Calculated properties

Cd3O2Se [Cmcm] was studied in r2SCAN+rVV10, where its E_f equals -0.89 eV/atom.

Within r2SCAN+D3(BJ)-ATM, Li2Nb2Se3S [P3m1] is found to have an E_f of -1.34 eV/atom.

Within DFT-r2SCAN, C2GaTi3 MAX phase is found to have an E_f of -0.93 eV/atom.

cubic ordered Ga0.75Al0.25P [P-43m] was studied in r2SCAN+rVV10, where its E_f equals -0.56 eV/atom.

Hf2AgCu [P4mm] was studied in DFT-PBEsol, where its E_f equals -0.14 eV/atom.

Within DFT-r2SCAN, tetragonal F6Na2Pt [P4_2/mnm] is found to have an E_f of -2.30 eV/atom.

orthorhombic Au2HfPt [Pmmn] was studied in DFT-r2SCAN, where its E_f equals -0.72 eV/atom.

tetragonal As2CaNi2 [I4/mmm] was studied in PET-OMat-S (machine-learned potential), where its E_f equals -0.66 eV/atom.

Within DFT-HSE06, tetragonal Ba2Ca2Sb2Se [I4/mmm] is found to have an E_f of -1.44 eV/atom.

Cs2GaCrF6 [Fm-3m] was studied in r2SCAN+U, where its E_f equals -2.82 eV/atom.

rhombohedral Bi2S3Sb2 [R-3m] was studied in r2SCAN+rVV10, where its E_f equals -0.29 eV/atom.

Within DFT-r2SCAN, Mo4InGaC2 [P-6m2] is found to have an E_f of -0.07 eV/atom.

Within DFT-HSE06, orthorhombic Ag5Pt3 [Cmmm] (remark: doubtful: it includes the strain energy of another functional's geometry) is found to have an E_f of 0.00 eV/atom.

Within DFT-r2SCAN, hexagonal NaPd3Sn2 [P6mm] is found to have an E_f of -0.48 eV/atom.

Within r2SCAN+rVV10, trigonal Br6CdZr [P-31c] is found to have an E_f of -1.38 eV/atom.

Within PET-OMat-S (machine-learned potential), tetragonal B2In3N7Sc2 [I4mm] is found to have an E_f of -0.02 eV/atom.

cubic GeMg2 was studied in HSE06+D3, where its E_f equals -0.34 eV/atom. Experimentally, it has a formation enthalpy of -115 kJ/mol.

cubic CaIr2O4 [Fd-3m] was studied in DFT-r2SCAN, where its E_f equals -1.36 eV/atom.

K2AgPdF6 [Fm-3m] was studied in DFT-r2SCAN, where its E_f equals -2.11 eV/atom.

Within WC, tetragonal Cu5Ta [P4/mmm] is found to have an E_f of 0.06 eV/atom.

Within r2SCAN+rVV10, K3Y3NpS8 [R-3m] is found to have an E_f of -2.11 eV/atom.

trigonal NiRhRu4 [P3m1] was studied in AM05 (remark: doubtful: it includes the strain energy of another functional's geometry), where its E_f equals 0.07 eV/atom.

Within DFT-r2SCAN, PrNiAs2 [P21/m] is found to have an E_f of -0.97 eV/atom.

tetragonal B3InP2Sb2 [P-4m2] was studied in MS0, where its E_f equals 0.21 eV/atom.